Calculated properties

r²SCAN run on NaC₄N₃ (R3̄c) finished: ε(0) = 4
r²SCAN run on MoTmO₄Cl (C2/m) (remark: 4f levels left out) finished: calculated band gap = 2.9 eV
GGA-PBEsol run on PtCu₂W (P4/mmm) finished: C13 = 211.8 GPa, C33 = 213.8 GPa, C44 = 47.52 GPa, Drude plasma energy ħω_p averaged over directions = 5.155 eV, Drude ħω_p (ab-plane component) = 5.828 eV, Drude plasma energy ħω_p along the c axis = 3.433 eV
r²SCAN run on W₃Dy₂O₁₂ (C2/c) (remark: 4f moments left out) finished: net magnetization = 0.0 Bohr magnetons per atom